Crystal, Space group, Theory, I-site V_zz [×10²¹ V/m²], Asymmetry parameter η of the I EFG tensor, Size of the I NMR quadrupolar coupling C_Q [MHz], Maximum iodine nuclear quadrupole resonance (NQR) frequency [MHz]
Bi5O7I, C2/m, r²SCAN+rVV10, 6.00, 0.79, 99.8, 27.4